Crystal; Symmetry; Functional; Result
WMo; Cmmm; PET-OMat-S (machine-learned potential); "unit cell volume 63.94 Å³; number of formula units Z 2"
In2Al2Se3Te; Pm; rev-vdW-DF2; "volume of the unit cell 230.4 Å³; number of formula units Z 1; volume per atom 28.80 Å³"
Zr2AuGa; Cmmm; r2SCAN+rVV10; "conventional cell volume 151.4 Å³; number of formula units Z 2"
KBa2CoO5; P-1; r2SCAN+U; volume of the conventional unit cell (18 atoms) 315.4 Å³
FeCo5Al6; Cmmm; r2SCAN+rVV10; volume of the unit cell (24 atoms) 268.9 Å³
FrRaF3; R-3c; r2SCAN+rVV10; "unit-cell volume (hexagonal axes) 788.1 Å³; number of atoms in the cell 30; volume per atom 26.27 Å³"
MgAg2In; Fm-3m; PBE; "cell volume 309.7 Å³; number of formula units Z 4"
thortveitite (Sc2Si2O7); C2/m; SevenNet-l3i5 (machine-learned potential); "unit cell volume 260.2 Å³; number of formula units Z 2"
GaAlP2; R3m; PBE; "volume of the conventional unit cell (hexagonal axes) 250.9 Å³; number of formula units Z 3"
rock-salt TiN; Fm-3m; r2SCAN; unit-cell volume (Z = 4) 76.26 Å³
Ca2RuRhN2; Pmmm; r2SCAN; volume of the unit cell (6 atoms) 94.78 Å³
WAu5Pd2; Fmmm; r2SCAN; "conventional cell volume (Z = 4) 532.4 Å³; volume per atom 16.64 Å³"
WRe; Cmmm; PBE; "volume of the unit cell (4 atoms) 62.35 Å³; volume per atom 15.59 Å³"
Ni2AgZn; P4/mmm; r2SCAN; unit cell volume (Z = 1) 50.52 Å³
LiMg4CoF12; P21/m; r2SCAN; "unit-cell volume 379.1 Å³; number of formula units Z 2; volume per atom 10.53 Å³"
CaInMo2O8; I-4; r2SCAN+U; "conventional cell volume 291.1 Å³; number of atoms in the cell 24"
LiSrO; P4/nmm; PBEsol; "unit-cell volume (12 atoms) 213.2 Å³; volume per atom 17.77 Å³"
Na3PrS3; R-3c; r2SCAN; unit cell volume (hexagonal axes, Z = 6) 971.9 Å³
HfNbMo2N4; P3m1; r2SCAN+rVV10; "unit cell volume 83.97 Å³; number of formula units Z 1; volume per atom 10.50 Å³"
delta-ZnCl2; -; PET-OMAD-S (machine-learned potential); "volume of the unit cell (Z = 4) 307.4 Å³; volume per atom 25.61 Å³"
Ti5MnRh4; P4/mmm; HSE06; unit-cell volume (10 atoms) 142.8 Å³
Zr2AuAl3; R-3m; AM05; volume of the conventional unit cell (hexagonal axes, 18 atoms) 312.8 Å³
SnSi5; I-4m2; LDA; volume of the conventional unit cell (12 atoms) 260.2 Å³
Ni6In2N; P4/mmm; r2SCAN; unit cell volume (Z = 1) 107.5 Å³
NbW2Mo; Pmmm; PET-OMat-S (machine-learned potential); "unit cell volume 66.09 Å³; number of formula units Z 1"
Ga4BN4Sb; R3m; r2SCAN; cell volume V (hexagonal axes, Z = 3) 402.0 Å³
PbMgSeTe; P3m1; revTPSS; "unit cell volume 140.1 Å³; number of atoms in the cell 4"
AuAlI4; I-4; LDA; "cell volume 422.8 Å³; number of atoms in the cell 12"
Ba7Al4Ge9; Fmm2; r2SCAN; cell volume V (Z = 4) 2331 Å³
Ba2Au; Fd-3m; SevenNet-0 (machine-learned potential); conventional cell volume (48 atoms) 2569 Å³
ZnGeS2; P4mm; optB88-vdW; "cell volume 87.21 Å³; number of atoms in the cell 4"
CsHgSbSe2S; Cmc21; PET-OMat-S (machine-learned potential); "volume of the conventional unit cell 797.3 Å³; number of atoms in the cell 24; volume per atom 33.22 Å³"